Simulation summary

Q: What does r²SCAN give for MnPd₂Ga (space group I4/mmm)?
A: The volume of the unit cell (8 atoms) is 116.9 Å³ and the volume per atom is 14.61 Å³.

Q: What does MACE-MPA-0 (machine-learned potential) give for NbVF₆ (space group I4/mmm)?
A: The volume of the unit cell is 272.7 Å³, the number of formula units Z is 2 and the volume per atom is 17.04 Å³.

Task: estimate the r²SCAN result for Rb₃C₆F₂ (space group P-3m1).
Answer: unit-cell volume (11 atoms) 184.8 Å³

Q: What does r²SCAN give for Sn₅Sb₆ (space group Cmmm)?
A: The unit cell volume is 638.4 Å³ and the number of formula units Z is 2.

Q: What does MACE-MPA-0 (machine-learned potential) give for YTiO₃ (space group P6₃/mmc)?
A: The unit-cell volume is 129.0 Å³, the number of formula units Z is 2 and the volume per atom is 12.90 Å³.

Q: What does PET-MAD-S 1.6 (machine-learned potential) give for GeSi₃C₄ (space group R3m)?
A: The unit-cell volume (hexagonal axes) is 257.8 Å³, the number of formula units Z is 3 and the volume per atom is 10.74 Å³.

Q: What does GGA-PBE give for CdCu₃S₃Se (space group Amm2)?
A: The conventional cell volume (16 atoms) is 323.4 Å³ and the volume per atom is 20.21 Å³.

Task: estimate the CHGNet 0.3.0 (machine-learned potential) result for Ca₆ZrO₈ (space group Fm-3m).
Answer: conventional cell volume (60 atoms) 895.2 Å³